Simulation summary

At the MACE-MPA-0 (machine-learned potential) level, CaAu₂GeS₂Se₂ (C2) shows a unit cell volume of 436.9 Å³ and a number of formula units Z of 2.
According to r2SCAN+D3, CsNH₂ (P2₁/m) has a unit cell volume of 138.3 Å³, a number of formula units Z of 2 and a volume per atom of 17.29 Å³.
At the MACE-MPA-0 (machine-learned potential) level, CuZnTi₂O₆ (R3) shows a unit cell volume (hexagonal axes) of 317.6 Å³ and a number of atoms in the cell of 30.
At the r2SCAN meta-GGA level, Zr2GeSi3 (Amm2) shows a unit cell volume of 205.6 Å³ and a number of formula units Z of 2.
According to r2SCAN meta-GGA, YCu (Cmcm) has a unit cell volume (8 atoms) of 172.3 Å³.
According to r2SCAN+rVV10, C₉H₆BrNO (P2₁/c) has a unit cell volume of 779.8 Å³ and a number of formula units Z of 4.
According to rev-vdW-DF2, fluorite-type CoSi₂ (Fm-3m) has a unit cell volume (12 atoms) of 152.9 Å³.
According to r2SCAN+D3(BJ)-ATM+SOC, ordered ZnS₀.₅Te₀.₅ (P3m1) has a unit cell volume of 283.5 Å³ and a number of atoms in the cell of 12.
At the GFN1-xTB (tight binding) level, ZrTi₃S₈ (C222) shows a unit cell volume of 492.8 Å³, a number of formula units Z of 2 and a volume per atom of 20.53 Å³.
At the r2SCAN+U level, Co₈SbO₄(PO₄)₃F₄ (P1) shows a unit cell volume (32 atoms) of 370.6 Å³ and a volume per atom of 11.58 Å³.
At the r2SCAN meta-GGA level, L10 FePt shows a unit cell volume of 27.81 Å³ and a number of atoms in the cell of 2.
At the r2SCAN+U level, Ti2NbO3 (P-62m) shows a unit cell volume of 65.76 Å³ and a number of atoms in the cell of 6.